Computed values

Q: What does r2SCAN meta-GGA give for In$_{2}$Ti$_{5}$Mg (Amm2)?
A: The average Bader charge of Mg is 1.48 e, the average Bader charge of Ti is 0.44 e and the average Bader charge of In is -1.84 e.

Q: What does r2SCAN+U give for Cu$_{3}$YPb$_{2}$Ba$_{2}$O$_{8}$ (P222$_{1}$)?
A: The average Bader charge of Ba is 1.56 e, the average Bader charge of Pb is 1.17 e, the average Bader charge of Y is 2.24 e, the average Bader charge of Cu is 0.89 e and the average Bader charge of O is -1.30 e.

Q: What does r2SCAN meta-GGA give for RuZrMgSc (P4mm)?
A: The average Bader charge of Sc is 1.35 e, the average Bader charge of Mg is 0.83 e, the average Bader charge of Zr is 0.15 e and the average Bader charge of Ru is -2.33 e.

Q: What does r2SCAN meta-GGA give for chalcopyrite silver gallium diselenide?
A: The average Bader charge of Ag is 0.35 e, the average Bader charge of Ga is 1.09 e and the average Bader charge of Se is -0.72 e.

Q: What does r2SCAN meta-GGA give for CaAsN (P21/m)?
A: The average Bader charge of Ca is 1.49 e, the average Bader charge of As is 0.18 e and the average Bader charge of N is -1.67 e.

Q: What does r2SCAN+rVV10 give for Zn$_{3}$Po$_{2}$Se (Cc)?
A: The average Bader charge of Zn is 0.60 e, the average Bader charge of Po is -0.49 e and the average Bader charge of Se is -0.82 e.

Task: estimate the r2SCAN meta-GGA result for Zn$_{9}$Au$_{2}$Ca (I4$_{1}$/amd).
Answer: average Bader charge of Ca 1.42 e, average Bader charge of Au -1.07 e and average Bader charge of Zn 0.08 e

Task: estimate the r2SCAN meta-GGA result for Cu$_{2}$SO$_{4}$ (cuprous sulfate) (C2/c).
Answer: average Bader charge of Cu 0.74 e, average Bader charge of S 4.02 e and average Bader charge of O -1.37 e

Q: What does r2SCAN meta-GGA give for Zn$_{2}$MgY$_{6}$ (Immm)?
A: The average Bader charge of Y is 0.94 e, the average Bader charge of Mg is -1.66 e and the average Bader charge of Zn is -1.99 e.

Q: What does r2SCAN+rVV10 give for MgCeI$_{6}$ (P$\bar{3}$1m)?
A: The average Bader charge of Ce is 1.84 e, the average Bader charge of Mg is 1.67 e and the average Bader charge of I is -0.58 e.

Task: estimate the r2SCAN meta-GGA result for FeCr2Se4 (C2/m).
Answer: average Bader charge of Fe 1.03 e, average Bader charge of Cr 1.24 e and average Bader charge of Se -0.88 e

Q: What does r2SCAN meta-GGA give for ZrAc$_{2}$CaO$_{6}$ (P2$_{1}$/c)?
A: The average Bader charge of Ca is 1.56 e, the average Bader charge of Ac is 2.25 e, the average Bader charge of Zr is 2.61 e and the average Bader charge of O is -1.45 e.

Task: estimate the r2SCAN meta-GGA result for MoW$_{2}$Ta (F$\bar{4}$3m).
Answer: average Bader charge of Ta 0.74 e, average Bader charge of W -0.32 e and average Bader charge of Mo -0.10 e

Q: What does r2SCAN meta-GGA give for In$_{4}$AuPt$_{3}$Sr$_{2}$ (P$\bar{4}$m2)?
A: The average Bader charge of Sr is 1.47 e, the average Bader charge of Pt is -1.34 e, the average Bader charge of Au is -0.91 e and the average Bader charge of In is 0.50 e.

Task: estimate the r2SCAN meta-GGA result for Ga$_{3}$Zr$_{4}$Sc$_{2}$N$_{3}$ (C2/c).
Answer: average Bader charge of Sc 1.58 e, average Bader charge of Zr 1.58 e, average Bader charge of Ga -1.18 e and average Bader charge of N -1.98 e

Q: What does r2SCAN meta-GGA give for WTiAs$_{4}$ (Cm)?
A: The average Bader charge of Ti is 1.44 e, the average Bader charge of W is 0.87 e and the average Bader charge of As is -0.58 e.